* VTa (Cmmm): PBEsol+DMFT maximum long-time d-shell magnetic moment in the paramagnetic phase 0.508 μB, max. d-shell μ_inst 1.950 μB, quasiparticle mass enhancement 1/Z 1.347
* PdAu6Ga (I4/mmm): PBEsol+DMFT maximum long-time d-shell magnetic moment in the paramagnetic phase 0.012 μB, max. d-shell μ_inst 0.659 μB, quasiparticle mass enhancement 1/Z 1.004